Calculations on TiWAlC (P63mc) with DFT-LDA yield a volume of the unit cell (Z = 2) of 102.9 Å³. With GGA-PBEsol, we obtain for FeMo3Al2 (P3m1, No. 156) (remark: not the ground state) a volume of the unit cell (6 atoms) of 85.61 Å³ and a volume per atom of 14.27 Å³. With r2SCAN+D3(BJ), we obtain for Zr2TiPtS8 (P2/m) a volume of the unit cell of 250.1 Å³ and a number of atoms in the cell of 12. Calculations on BaLi2GeS4 (P-42_1m, No. 113) with PET-OMat-S (machine-learned potential) yield a volume of the unit cell (16 atoms) of 396.5 Å³. With SevenNet-0 (machine-learned potential), we obtain for Sr2HfNbO6 (I4/m) a volume of the unit cell of 274.9 Å³, a number of atoms in the cell of 20 and a volume per atom of 13.75 Å³. With GGA-PBEsol, we obtain for Co5NiAl6 (P2/m, No. 10) a volume of the unit cell (12 atoms) of 136.0 Å³ and a volume per atom of 11.33 Å³. Calculations on CaLaPd6 (P4/mmm) with BEEF-vdW yield a volume of the unit cell of 151.1 Å³ and a number of formula units Z of 1. Calculations on RbTl4Cl5 (Cmcm) with r2SCAN+rVV10 yield a volume of the unit cell (40 atoms) of 1192 Å³. With GGA-PBEsol, we obtain for TaH (P3121) a volume of the unit cell of 60.24 Å³, a number of atoms in the cell of 6 and a volume per atom of 10.04 Å³. With PBE+D3(BJ), we obtain for VOCl (Pmmn, No. 59) a volume of the unit cell of 96.89 Å³ and a number of formula units Z of 2. Calculations on NdMn6Ge6 (P6/mmm, No. 191) with r²SCAN yield a volume of the unit cell of 194.1 Å³, a number of formula units Z of 1 and a volume per atom of 14.93 Å³. With SevenNet-0 (machine-learned potential), we obtain for Pb2ZrRuO6 (P4/mmm) a volume of the unit cell of 139.2 Å³ and a number of atoms in the cell of 10. Calculations on Sr3O2(SO4) (P21/m) with r²SCAN yield a volume of the unit cell (80 atoms) of 1223 Å³. With SevenNet-0 (machine-learned potential), we obtain for Ba2NbO4 (I4/mmm, No. 139) a volume of the unit cell (Z = 2) of 234.8 Å³ and a volume per atom of 16.77 Å³. With optB88-vdW, we obtain for HfW2CN2 (P3m1, No. 156) a volume of the unit cell of 64.83 Å³ and a number of formula units Z of 1. Calculations on B2 RuTi (Pm-3m, No. 221) with GGA-PBE yield a volume of the unit cell of 29.24 Å³, a number of atoms in the cell of 2 and a volume per atom of 14.62 Å³. With PBEsol+D3, we obtain for Ba2AuSb (R-3m, No. 166) a volume of the unit cell (hexagonal axes) of 396.7 Å³ and a number of atoms in the cell of 12. With DFT-LDA, we obtain for scheelite-type NaIO4 (I4_1/a, No. 88) a volume of the unit cell (24 atoms) of 307.7 Å³. With GGA-PBE, we obtain for Ga2Al3P2As3 (Cm) a volume of the unit cell of 449.5 Å³ and a number of atoms in the cell of 20. Calculations on CaZrCo10 (P6/mmm, No. 191) with rev-vdW-DF2 yield a volume of the unit cell of 155.9 Å³, a number of atoms in the cell of 12 and a volume per atom of 12.99 Å³. With MACE-MPA-0 (machine-learned potential), we obtain for CoNi3Al4 (Pm) a volume of the unit cell (Z = 1) of 97.36 Å³. With r²SCAN, we obtain for Ti5TaNb2 (Cm, No. 8) a volume of the unit cell (16 atoms) of 280.0 Å³. Calculations on GaZr3N5 (P21/c) with r²SCAN yield a volume of the unit cell of 478.8 Å³ and a number of atoms in the cell of 36. Calculations on CuZr2O5 (P2_1, No. 4) with r²SCAN yield a volume of the unit cell of 917.6 Å³ and a number of formula units Z of 10. Calculations on CaCo2B2 (I4/mmm) with GGA-PBE yield a volume of the unit cell of 125.7 Å³, a number of atoms in the cell of 10 and a volume per atom of 12.57 Å³. Calculations on C15 EuPt2 with MACE-MPA-0 (machine-learned potential) yield a volume of the unit cell (Z = 8) of 475.0 Å³. With GGA-PBEsol, we obtain for Ba2CoAuN (P4/mmm, No. 123) a volume of the unit cell of 112.4 Å³ and a number of formula units Z of 1. Calculations on Ca2LaGaN (Cmmm, No. 65) with HSE yield a volume of the unit cell (10 atoms) of 241.1 Å³. Calculations on PbTeO3 (P4_1, No. 76) with r2SCAN+rVV10 yield a volume of the unit cell (Z = 4) of 334.2 Å³. Calculations on Y3CuZn2 (P-3m1, No. 164) with SOGGA yield a volume of the unit cell (Z = 1) of 126.6 Å³. With r²SCAN, we obtain for Nb2Ni2Si3 (Cmcm, No. 63) a volume of the unit cell of 380.0 Å³, a number of formula units Z of 4 and a volume per atom of 13.57 Å³. Calculations on Al2Au2Sn (P3m1) with GGA-PBEsol yield a volume of the unit cell (Z = 1) of 103.0 Å³.